Computed values

formula	functional	remark	Cahill-Watson-Pohl minimum thermal conductivity at T = 300 K [W m⁻¹ K⁻¹]	κ_min (Cahill-Pohl, high-T limit) [W m⁻¹ K⁻¹]	longitudinal sound speed c_L [km/s]	transverse acoustic velocity [km/s]
a-(Ta2O5)0.385(TiO2)0.462(Bi2O3)0.154	r2SCAN+rVV10	a learned potential made the glass	0.79	0.85	4.11	2.24
amorphous Si67C33 at 2.599 g/cm³	r2SCAN+rVV10	a learned potential made the glass	1.4	1.8	8.84	5.49
a-(Ta2O5)0.504(SiO2)0.496	r2SCAN+rVV10	a learned potential made the glass	0.76	0.82	4.04	2.34
amorphous Ge44Se28Te28	r2SCAN+rVV10	a learned potential made the glass; its conductivities tend to be high	0.33	0.33	2.67	1.50
a-(Al2O3)0.6(TeO2)0.4	r2SCAN+rVV10	a learned potential made the glass	1.1	1.3	5.78	3.28
a-(TiO2)0.77(HfO2)0.23	r2SCAN+rVV10	a learned potential made the glass	1.1	1.3	5.71	3.07
a-C81H19 (at.%, density 2.298 g/cm³)	r2SCAN+rVV10	a learned potential made the glass	1.9	4.0	12.4	7.24
a-(HfO2)0.61(BaO)0.39	r2SCAN+rVV10	a learned potential made the glass	0.65	0.69	3.91	2.00
amorphous Ba37Zr32La31 oxide	r2SCAN+rVV10	a learned potential made the glass	0.65	0.70	4.21	2.12
a-(HfO2)0.718(La2O3)0.105(TiO2)0.177	r2SCAN+rVV10	a learned potential made the glass	0.89	0.98	4.72	2.49
a-As28Se72	r2SCAN+rVV10	a learned potential made the glass; its conductivities tend to be high	0.24	0.25	2.09	1.10
amorphous Si60C40 at 2.417 g/cm³	r2SCAN+rVV10	a learned potential made the glass	1.3	1.8	8.70	5.52
amorphous Hf81Al19 oxide	r2SCAN+rVV10	a learned potential made the glass	0.98	1.1	5.11	2.65
a-(ZnO)0.77(GeO2)0.13(WO3)0.1	r2SCAN+rVV10	a learned potential made the glass	0.87	0.97	4.70	2.29
amorphous Hf75Si9Zr9Ta7 oxide	r2SCAN+rVV10	a learned potential made the glass	0.93	1.0	4.85	2.52
a-Sb37Te55Se8	r2SCAN+rVV10	a learned potential made the glass; its conductivities tend to be high	0.24	0.24	2.23	1.17